Computed values

We ran DFT-r2SCAN on Sr2Cu2TeSF2 [P4mm] (remark: without LO-TO splitting) and found that its highest-frequency Γ mode without LO–TO splitting is 302 cm⁻¹.